AcCoTcO6 (#149) was studied in r2SCAN+U, where its number of electrons in occupied 4d states per Tc atom equals 4.3, its centre of gravity of the occupied Tc 4d states with respect to the top of the valence band equals -5.17 eV, its number of electrons in occupied 2p states per O atom equals 4.8 and its centre of gravity of the occupied O 2p states with respect to the top of the valence band equals -3.83 eV.

Within r2SCAN with HSE06 band edges, a cobalt substitutional on nickel in 2H-BaNiO3 (#194) (at the allowed chemical potentials that minimize its formation energy) is found to have a formation energy (EF = Eg/2) of 0.06 eV.

Conduction electrons in BaZnS2 (#62) was studied in r2SCAN + SOC, where its Seebeck coefficient (1e+18 cm⁻³ doping, 300 K) equals -401 μV K⁻¹, its Seebeck coefficient (1e+19 cm⁻³ doping, 300 K) equals -211 μV K⁻¹ and its Seebeck coefficient (1e+20 cm⁻³ doping, 300 K) equals -69 μV K⁻¹.

Ti2InAlC (#123) was studied in PBEsol, where its calculated energy band gap equals 0.00 eV.